Formula; Space group; Functional; Remark; Energy relative to the P2/m order [meV/atom]
Sc5Ga3N8; C222, #21; vdW-DF-cx; doubtful: it includes the strain energy of another functional's geometry; 10.11